DFT results

manganese(II) sulfide (Amm2) | r²SCAN | energy above the convex hull: 140 meV/atom | cohesive energy: 4.07 eV atom⁻¹ | crystallographic density D$_x$: 3.41 g/cm³; vs observed: MnS (Fm-3m): density = 4.05 g/cm³ (298 K); MnS (phase not stated): cohesive energy = 185 kcal/mol (four-coordinate structure)
Co$_2$BaCl$_6$ (C2/c) | r2SCAN+U+rVV10 | energy above the convex hull: 94 meV/atom | crystallographic density D$_x$: 3.15 g/cm³